Calculations on La3Se4 in I-43d with LAK yield a unit cell volume of 793.5 Å³ and a number of formula units Z of 4. With r2SCAN meta-GGA, we obtain for InAuNb$_8$ in P4mm a unit cell volume of 182.8 Å³, a number of formula units Z of 1 and a volume per atom of 18.28 Å³. With SevenNet-0 (machine-learned potential), we obtain for ordered In$_{0.25}$Ga$_{0.75}$P$_{0.5}$As$_{0.5}$ in Amm2 a unit cell volume of 376.0 Å³ and a number of atoms in the cell of 16. With HSEsol+SOC, we obtain for Nb6Mg3Ag in Amm2 a volume of the conventional unit cell (20 atoms) of 369.6 Å³ and a volume per atom of 18.48 Å³.